According to GGA-PBEsol, Ga₂STe₂ [Imm2, orthorhombic] has a unit cell volume (Z = 2) of 279.4 Å³.
According to r²SCAN, AgHg₂GaSe₄ [I4̄2m, tetragonal] has a conventional cell volume of 434.6 Å³ and a number of formula units Z of 2.
According to GGA-PBEsol, Sr2ZrTiO6 [I4/m] has a volume of the unit cell (20 atoms) of 255.2 Å³.
At the r2SCAN+rVV10 level, Sc₂Si₄O₁₁ [P1̄, triclinic] shows a conventional cell volume of 242.5 Å³ and a number of atoms in the cell of 17.
According to r2SCAN+rVV10, Ba₂BiSb₂ [Immm, orthorhombic] has a unit-cell volume (10 atoms) of 365.7 Å³.
At the r2SCAN+rVV10 level, CSe2 [P-3m1] shows a unit cell volume of 50.48 Å³, a number of atoms in the cell of 3 and a volume per atom of 16.83 Å³.
According to WC, CuCdS₂ [C2/m, monoclinic] has a cell volume V (8 atoms) of 147.5 Å³.
According to optB88-vdW, C₁₈H₁₄O₂S₂ [P1̄, triclinic] has a unit-cell volume (36 atoms) of 358.6 Å³.
According to r²SCAN, K₃Ca₂OsO₆ [C2/m, monoclinic] has a volume of the conventional unit cell (Z = 2) of 352.8 Å³.
According to PET-MAD-S 1.6 (machine-learned potential), SrCaLa₄In₂N₂ [I4/mmm, tetragonal] has a conventional cell volume of 529.5 Å³ and a number of formula units Z of 2.
At the r²SCAN level, Li₃Pb₇ [P6₃mc, hexagonal] shows a unit cell volume (20 atoms) of 536.8 Å³ and a volume per atom of 26.84 Å³.
At the optB88-vdW level, 1T-platinum ditelluride shows a volume of the unit cell of 77.70 Å³, a number of atoms in the cell of 3 and a volume per atom of 25.90 Å³.